Computed values

compound; symmetry; method; energy above hull [meV/atom]; cohesive energy [eV/atom]; density [g/cm³]
Fe7GaAl4 intermetallic; P-3m1; r2SCAN meta-GGA; 46; 4.33; 6.27
Cs2Cu(SeO4)2·4H2O; P21/c; r2SCAN meta-GGA; 0.0; 3.65; 3.42